formula, symmetry, system, functional, result
Cl7 Cs1 Ti2, "P2/c, no. 13", 600 K, r2SCAN+U+rVV10, heat-carrier mean free path (median) 5.8 nm; median phonon group velocity (heat-carrying modes) 1.8 km/s; median τ of heat-carrying phonons 3.3 ps
Ga2 Zr1, "Cmmm, no. 65", "(110) face, outermost layer Ga, subsurface Ga and Zr", DFT-r2SCAN, E_vac − E_F 4.70 eV
η-Ta2N3, Pnma, -, HSE06 + spin-orbit coupling, σ/τ at zero doping and T = 300 K 170 ×10¹⁸ per Ω m s; σ/τ at zero doping and T = 600 K 170 ×10¹⁸ per Ω m s; σ/τ at zero doping and T = 900 K 160 ×10¹⁸ per Ω m s
Al3 Rh1 Ru2 Sc3, "P-62m, no. 189", -, DFT-r2SCAN, worst-axis ρ_0λ 19.1 ×10⁻¹⁶ Ω m²